Calculated properties

1. LiYTe2 (I4_1/amd, tetragonal): r2SCAN total spin moment 0.00 μB/formula unit